Calculated properties

Within r²SCAN, O3Rh4 (P-4m2) is found to have a unit-cell volume of 406.7 Å³, a number of atoms in the cell of 35 and a volume per atom of 11.62 Å³.
wurtzite zinc monoxide (P63mc) was studied in HSE, where its unit cell volume equals 48.14 Å³ and its number of formula units Z equals 2.
Within SOGGA, AgNi4Sb (C2/m) is found to have a volume of the unit cell of 152.2 Å³ and a number of atoms in the cell of 12.
Within DFT-LDA, Hg2Pb2SSeTe2 (Cmm2) is found to have a unit cell volume of 551.0 Å³, a number of formula units Z of 2 and a volume per atom of 34.44 Å³.
Within MACE-MPA-0 (machine-learned potential), Ba2O9SrZr3 (Cmmm) is found to have a conventional cell volume (30 atoms) of 456.1 Å³ and a volume per atom of 15.20 Å³.
Within GGA-PBEsol, aluminium arsenide (AlAs) (Cmcm) is found to have a unit cell volume of 144.6 Å³ and a number of atoms in the cell of 8.
CaCuAs (P63/mmc) was studied in HISS, where its cell volume (6 atoms) equals 120.3 Å³.
Within GGA-PBEsol, dimanganese antimonide (Mn2Sb) (P4/nmm) (remark: not the ground state) is found to have a unit-cell volume (6 atoms) of 94.25 Å³.
Cs4LiNa3Se4 (I-42m) was studied in PET-OMAD-S+D3(BJ) (machine-learned potential), where its cell volume (24 atoms) equals 705.1 Å³.
Within LAK, CaAl2Si2-type As2BaCd2 is found to have a unit cell volume of 146.7 Å³ and a number of formula units Z of 1.
C3GaGe3N (Pm) was studied in PET-OMAD-S (machine-learned potential), where its unit cell volume (Z = 1) equals 94.19 Å³ and its volume per atom equals 11.77 Å³.
Within PET-OMAD-S (machine-learned potential), CdZn3Se2Te2 (Cm) is found to have a cell volume V (16 atoms) of 425.2 Å³ and a volume per atom of 26.57 Å³.